{"compound": "PtRh₈", "space_group": "I4/mmm, no. 139", "method": "DFT (r2SCAN)", "plasma frequency [eV]": 8.43, "rms Fermi velocity [×10⁵ m/s]": 5.41, "resistivity times mean free path [×10⁻¹⁶ Ω m²]": 4.00, "lowest plasma frequency [eV]": 8.40, "highest plasma frequency [eV]": 8.50, "resistivity times mean free path along best axis [×10⁻¹⁶ Ω m²]": 3.89}